Calculated properties

Q: What does HSE12s give for Heusler ScCu2In (space group Fm-3m)?
A: The unit cell volume (Z = 4) is 264.6 Å³.

Q: What does HSE06 give for Ba2IrH5 (space group I4mm)?
A: The unit cell volume (Z = 2) is 261.8 Å³.

Q: What does PBEsol give for ordered Si0.75Ge0.25 (space group P-4m2)?
A: The unit cell volume (4 atoms) is 82.53 Å³ and the volume per atom is 20.63 Å³.

Q: What does PBEsol give for ScAuIn (space group F-43m)?
A: The unit cell volume (Z = 4) is 268.5 Å³.

Q: What does r2SCAN+D3(BJ) give for ordered GaAlTe2.5Se0.5 (space group Cm)?
A: The unit cell volume is 562.0 Å³, the number of atoms in the cell is 20 and the volume per atom is 28.10 Å³.

Q: What does MACE-MPA-0+D3(BJ) (machine-learned potential) give for Ca4Al3GaAs4O4 (space group Cm)?
A: The unit cell volume is 584.7 Å³ and the number of formula units Z is 2.

Q: What does PBEsol give for Ga5ScN6 (space group Cm)?
A: The unit cell volume (24 atoms) is 283.9 Å³.

Q: What does PET-MAD-S 1.6 (machine-learned potential) give for Ru8Si3Ge9 (space group P1)?
A: The unit cell volume is 298.6 Å³, the number of formula units Z is 1 and the volume per atom is 14.93 Å³.

Task: estimate the r2SCAN result for body-centered tetragonal In.
Answer: unit cell volume (2 atoms) 52.69 Å³ and volume per atom 26.35 Å³

Q: What does r2SCAN give for Pd6CuSe2 (space group Fmmm)?
A: The unit cell volume (Z = 4) is 551.2 Å³.

Task: estimate the PBE+D3(BJ) result for Cs2AuInBr6 (space group Fm-3m).
Answer: unit cell volume 1345 Å³, number of formula units Z 4 and volume per atom 33.62 Å³

Q: What does r2SCAN give for CdB (space group R-3m)?
A: The unit cell volume (hexagonal axes) is 163.2 Å³ and the number of atoms in the cell is 12.